First-principles data

crystal; symmetry; theory; net magnetisation with non-collinear spins allowed [μB per formula unit]
MnScO3; P63cm; r2SCAN+U, by a search for non-collinear orders; 0.00
F4 Mn1 Pd1; R3̄, rhombohedral; r2SCAN+U+rVV10, by a search for non-collinear orders; 2.33
Ti2OsO6; Pmn21; r2SCAN+U, by a search for non-collinear orders; 0.00